First-principles data

formula & symmetry & method & result \\
\hline
AlIn$_4$N$_5$ & I-4 & r2SCAN meta-GGA & cell volume V 287.8 Å³; number of atoms in the cell 20; volume per atom 14.39 Å³ \\
RuSSe & Pmn2$_1$ & r2SCAN meta-GGA & unit cell volume (Z = 2) 101.3 Å³ \\
Cs$_2$F$_6$MoNa & Fm-3m & MACE-MPA-0 (machine-learned potential) & conventional cell volume (Z = 4) 749.1 Å³; volume per atom 18.73 Å³ \\
S$_6$Y$_5$ & C2/m & r2SCAN meta-GGA & unit cell volume 502.2 Å³; number of atoms in the cell 22 \\
AuMg$_6$Zn & I4/mmm & DFT (PBEsol) & cell volume V 317.5 Å³; number of formula units Z 2; volume per atom 19.84 Å³ \\
BCo$_2$Mn & Pnma & DFT (PBE) & cell volume V 155.8 Å³; number of formula units Z 4 \\
AlAu$_6$Ba$_2$Tl$_5$ & Pm & r2SCAN meta-GGA & unit cell volume 356.7 Å³; number of formula units Z 1 \\
AsSe$_2$Tl & R3m & DFT-LDA & conventional cell volume (hexagonal axes) 291.0 Å³; number of atoms in the cell 12; volume per atom 24.25 Å³ \\
Hg$_3$K$_3$Rb$_3$SeTe$_2$ & Imm2 & PBEsol+D3(BJ) & unit cell volume 750.3 Å³; number of formula units Z 2 \\
BiInO$_4$ & P2/c & SOGGA11 & unit cell volume 164.5 Å³; number of atoms in the cell 12 \\
hexagonal dinickel silicide & - & GFN1-xTB (tight binding) & cell volume (6 atoms) 76.26 Å³; volume per atom 12.71 Å³ \\
Z phase (CrNTa) & - & SCAN+rVV10 & unit cell volume (6 atoms) 65.26 Å³ \\
AlCNOTi$_4$ & Imm2 & DFT (PBEsol) & volume of the unit cell (Z = 4) 364.2 Å³ \\
AlMg$_2$O$_6$P & C2/m & r2SCAN meta-GGA & volume of the unit cell 392.0 Å³; number of atoms in the cell 40 \\
O$_5$PtSn$_3$ & Cm & r2SCAN+rVV10 & cell volume (144 atoms) 1869 Å³ \\
PdPtAuCu2 & Cm & rev-vdW-DF2 & volume of the conventional unit cell 145.5 Å³; number of formula units Z 2 \\
Hg3Zn2Se2Te3 & Imm2 & PET-OMat-S (machine-learned potential) & unit cell volume 624.3 Å³; number of atoms in the cell 20 \\
C15 TaV2 & Fd-3m & DFT (PBEsol) & volume of the unit cell (Z = 8) 350.6 Å³ \\
Br$_6$CuLiSn & R3 & HSEsol & unit cell volume (hexagonal axes, Z = 3) 714.1 Å³ \\
TaSi4C5 & R3m & SevenNet-0 (machine-learned potential) & cell volume (hexagonal axes) 334.3 Å³; number of atoms in the cell 30 \\
B$_2$F$_2$O$_2$PbS & Cm & r2SCAN+rVV10 & unit cell volume 199.7 Å³; number of formula units Z 2 \\
AsTe & F-43m & DFT (PBEsol) & volume of the unit cell (Z = 4) 277.8 Å³; volume per atom 34.73 Å³ \\
lithium strontium orthosilicate & P3$_1$21 & rigid-ion Morse (force field) & cell volume V (Z = 3) 279.8 Å³ \\
Br$_5$ClCs$_2$Hf & I4mm & TPSSh & cell volume 703.3 Å³; number of formula units Z 2 \\